Simulation summary

## monoclinic SnZnAsP (space group Cc), at 600 K
r2SCAN meta-GGA results
frequency below which heat is carried in 100 nm grains (50%): 56 cm-1
frequency below which heat is carried in 100 nm grains (90%): 116 cm-1

## monoclinic Li3TaO4 (lithium orthotantalate) (space group P2/c), at 300 K
r2SCAN meta-GGA results
frequency below which heat is carried in 100 nm grains (50%): 68 cm-1
frequency below which heat is carried in 100 nm grains (90%): 404 cm-1

## cubic Cu3TaTe4 (copper tantalum telluride) (space group P-43m), at 300 K
r2SCAN+rVV10 results
frequency below which heat is carried in 100 nm grains (50%): 40 cm-1
frequency below which heat is carried in 100 nm grains (90%): 87 cm-1

## tetragonal InCuGeS4 (space group I-4), at 600 K
r2SCAN meta-GGA results
frequency below which heat is carried in 100 nm grains (50%): 46 cm-1
frequency below which heat is carried in 100 nm grains (90%): 67 cm-1

## pyrochlore cadmium pyrotantalate, at 300 K
r2SCAN meta-GGA results
frequency below which heat is carried in 100 nm grains (50%): 103 cm-1
frequency below which heat is carried in 100 nm grains (90%): 356 cm-1

## triclinic Tb2CuS2O14Te2 (space group P-1), at 300 K
r2SCAN meta-GGA results
frequency below which heat is carried in 100 nm grains (50%): 52 cm-1
frequency below which heat is carried in 100 nm grains (90%): 268 cm-1

## SrVTeO6 (space group P312), at 300 K
r2SCAN meta-GGA results
frequency below which heat is carried in 100 nm grains (50%): 73 cm-1
frequency below which heat is carried in 100 nm grains (90%): 218 cm-1

## rhombohedral Sr6HoScB6O18 (space group R-3), at 600 K
r2SCAN meta-GGA results
frequency below which heat is carried in 100 nm grains (50%): 52 cm-1
frequency below which heat is carried in 100 nm grains (90%): 256 cm-1

## monoclinic TaBa2N3 (space group C2/c), at 300 K
r2SCAN meta-GGA results
frequency below which heat is carried in 100 nm grains (50%): 47 cm-1
frequency below which heat is carried in 100 nm grains (90%): 351 cm-1

## rhombohedral Ga4HgP4Se (space group R3m), at 300 K
r2SCAN meta-GGA results
frequency below which heat is carried in 100 nm grains (50%): 94 cm-1
frequency below which heat is carried in 100 nm grains (90%): 165 cm-1

## orthorhombic IrS2 (iridium(IV) sulfide) (space group Pnma), at 300 K
r2SCAN meta-GGA results
frequency below which heat is carried in 100 nm grains (50%): 100 cm-1
frequency below which heat is carried in 100 nm grains (90%): 160 cm-1

## tetragonal AgPN2 (space group I-42d), at 600 K
r2SCAN meta-GGA results
frequency below which heat is carried in 100 nm grains (50%): 227 cm-1
frequency below which heat is carried in 100 nm grains (90%): 469 cm-1